Cu$_2$HgSSiTe$_3$ [Cm, no. 8] was studied in r2SCAN+rVV10, where its bulk modulus B$_0$ equals 60 GPa.